Calculated properties

MEAM (force field) predicts that Co [Fm$\bar{3}$m, no. 225] has a unit-cell volume (4 atoms) of 44.24 Å³.
r2SCAN meta-GGA predicts that Fe$_{2}$CuGe [P4/mmm, no. 123] has a cell volume (Z = 19) of 936.3 Å³.
PW91 predicts that half-Heusler MgCuSn has a unit cell volume (Z = 4) of 243.1 Å³ and a volume per atom of 20.26 Å³.
r2SCAN meta-GGA predicts that LiTl$_{3}$F$_{4}$ [Pmn2$_{1}$, no. 31] has a volume of the conventional unit cell (16 atoms) of 309.6 Å³.
DFT (PBE) gives RbInSe$_{2}$ [I4/mcm, no. 140] a unit-cell volume of 517.4 Å³ and a number of atoms in the cell of 16.
rev-vdW-DF2 predicts that PbZrO$_{3}$ [P4mm, no. 99] has a cell volume (Z = 1) of 73.31 Å³.
DFT (PBEsol) predicts that LiBa$_{2}$CuP$_{2}$ [P$\bar{6}$m2, no. 187] has a volume of the conventional unit cell (Z = 1) of 140.2 Å³.
DFT (PBEsol) predicts that W5Mo4 [I4/mmm] has a unit-cell volume (18 atoms) of 280.1 Å³.